Task: estimate the HSE06 hybrid DFT result for InPdMg$_{5}$ (No. 123).
Answer: unit cell volume (Z = 1) 148.8 Å³

Q: What does PET-MAD-S 1.6 (machine-learned potential) give for WRbAs$_{2}$F (No. 123)?
A: The volume of the unit cell is 107.2 Å³ and the number of atoms in the cell is 5.

Task: estimate the HSE06 hybrid DFT result for Ti3NbCN3 (P4/mmm).
Answer: unit cell volume (8 atoms) 78.33 Å³

Task: estimate the r²SCAN+rVV10 result for CdN$_{2}$H$_{6}$Br$_{2}$ (No. 63).
Answer: unit-cell volume (Z = 4) 583.4 Å³

Q: What does r2SCAN meta-GGA give for SnGaV$_{2}$ (No. 65)?
A: The cell volume is 1208 Å³ and the number of formula units Z is 16.

Q: What does MS-B86bl give for Rh$_{3}$Zr$_{2}$Y (No. 123)?
A: The cell volume V (Z = 1) is 111.5 Å³.

Q: What does DFT (PBEsol) give for SnZrHf$_{2}$O$_{8}$ (No. 1)?
A: The cell volume V (Z = 1) is 139.0 Å³.

Task: estimate the DFT-LDA result for HfBa$_{2}$S$_{4}$ (No. 139).
Answer: cell volume 365.0 Å³ and number of formula units Z 2

Q: What does r2SCAN meta-GGA give for D023 Al$_{3}$Zr (No. 139)?
A: The unit cell volume is 275.7 Å³ and the number of formula units Z is 4.

Q: What does r²SCAN+rVV10 give for TiCa$_{2}$O$_{4}$ (No. 139)?
A: The cell volume (Z = 2) is 171.6 Å³.

Q: What does DFT (PBEsol) give for Zr$_{2}$ZnMgO$_{6}$ (No. 146)?
A: The unit cell volume (hexagonal axes) is 345.4 Å³ and the number of formula units Z is 3.

Task: estimate the PET-OMat-S (machine-learned potential) result for GaAlN2 (P3m1).
Answer: cell volume 44.74 Å³ and number of atoms in the cell 4

Q: What does PET-OMAD-S (machine-learned potential) give for TiHf$_{2}$SiO$_{8}$ (No. 119)?
A: The volume of the conventional unit cell (Z = 2) is 272.2 Å³.

Task: estimate the PET-OMat-S (machine-learned potential) result for Cr$_{2}$U (No. 227).
Answer: volume of the unit cell (Z = 8) 360.3 Å³

Q: What does DFT-LDA give for cubic ZrBaO$_{3}$?
A: The unit cell volume is 71.61 Å³ and the number of formula units Z is 1.

Task: estimate the MACE-MPA-0+D3(BJ) (machine-learned potential) result for AlTe (R3m).
Answer: unit cell volume (hexagonal axes, Z = 6) 368.1 Å³ and volume per atom 30.67 Å³

Task: estimate the optB88-vdW result for Sb$_{2}$S$_{3}$ (No. 166).
Answer: unit-cell volume (hexagonal axes) 377.4 Å³, number of formula units Z 3 and volume per atom 25.16 Å³

Task: estimate the DFT (PBE) result for InScCs$_{2}$Se$_{4}$ (No. 70).
Answer: unit cell volume 2559 Å³ and number of formula units Z 8

Q: What does DFT (PBEsol) give for ZnCd$_{3}$Te$_{3}$Se (No. 160)?
A: The unit-cell volume (hexagonal axes) is 752.7 Å³ and the number of atoms in the cell is 24.

Task: estimate the MS2 result for Pt$_{2}$Cs$_{3}$FrH$_{4}$ (No. 38).
Answer: unit-cell volume (Z = 2) 526.5 Å³

Task: estimate the HSE06 hybrid DFT result for Cu$_{2}$AgAsSe$_{4}$ (No. 121).
Answer: unit cell volume (Z = 2) 368.5 Å³ and volume per atom 23.03 Å³

Task: estimate the PET-MAD-S 1.6 (machine-learned potential) result for NaI (No. 221).
Answer: unit-cell volume 64.44 Å³ and number of atoms in the cell 2

Task: estimate the r²SCAN+U result for Sr4Ni3O9 (P321).
Answer: volume of the unit cell 601.4 Å³ and number of formula units Z 3

Q: What does r2SCAN meta-GGA give for Pb$_{2}$HfSrO$_{6}$ (No. 216)?
A: The unit cell volume is 581.6 Å³, the number of atoms in the cell is 40 and the volume per atom is 14.54 Å³.

Q: What does r2SCAN meta-GGA give for Na2LiSn2 (I41/a)?
A: The unit cell volume (40 atoms) is 960.0 Å³.

Q: What does DFT (PBE) give for tetragonal perovskite TiPbO$_{3}$?
A: The conventional cell volume is 70.50 Å³ and the number of atoms in the cell is 5.

Q: What does SevenNet-0 (machine-learned potential) give for WV$_{7}$CN$_{5}$ (No. 38)?
A: The unit-cell volume (Z = 2) is 281.0 Å³.

Q: What does DFT (PBEsol) give for Sn3Ge3P5N3 (P-6)?
A: The unit cell volume is 274.0 Å³ and the number of formula units Z is 1.

Q: What does r2SCAN meta-GGA give for tetragonal GaAgS$_{2}$?
A: The cell volume (Z = 4) is 344.0 Å³.

Task: estimate the MS-B86bl result for ScS (No. 187).
Answer: unit cell volume 36.91 Å³ and number of formula units Z 1

Q: What does DFT (PBEsol) give for TiMoN (P4/nmm)?
A: The conventional cell volume is 69.51 Å³, the number of formula units Z is 2 and the volume per atom is 11.59 Å³.

Q: What does HSE06 hybrid DFT give for SrCsCl$_{3}$ (No. 127)?
A: The cell volume V (10 atoms) is 360.5 Å³ and the volume per atom is 36.05 Å³.